Calculated properties

formula, space group, method, result
Ge3 Zr5, I4/mcm, r²SCAN, unit-cell volume 627.8 Å³; number of atoms in the cell 32; volume per atom 19.62 Å³
Ga1 N10 Sc8 Y1, P2/m, PET-MAD-S 1.6 (machine-learned potential), unit-cell volume 229.1 Å³; number of formula units Z 1